compound	space group	functional	result
TaNbCTe2	C2/m, no. 12	rVV10	volume of the unit cell 415.0 Å³; number of formula units Z 4
Pt6CuGe	Fm-3m, no. 225	r2SCAN	volume of the unit cell 473.3 Å³; number of atoms in the cell 32
sodium lanthanum disulfide	P6_3/mmc, no. 194	r2SCAN	volume of the unit cell 209.8 Å³; number of atoms in the cell 8
AgCd2GaS4	Pmn21	r2SCAN	volume of the unit cell (Z = 2) 375.2 Å³
La2(N3)NF2	C2/m, no. 12	r2SCANh	volume of the unit cell (Z = 4) 535.7 Å³
Pt8In2As	P4/mmm, no. 123	r2SCAN	volume of the unit cell (Z = 1) 179.6 Å³
Ni15Zn12Al2As2	R-3m, no. 166	r2SCAN	volume of the unit cell (hexagonal axes) 1161 Å³; number of formula units Z 3
Co3As	Fm-3m, no. 225	r2SCAN	volume of the unit cell 183.8 Å³; number of atoms in the cell 16